GGA-PBEsol predicts that RuAg$_4$ [#166] (remark: another spin order may be lower) has a net moment per formula unit of 0.72 μB.
HSE gives CdCoOS [#129] (remark: another spin order may be lower) a net magnetic moment of 2.83 μB/formula unit.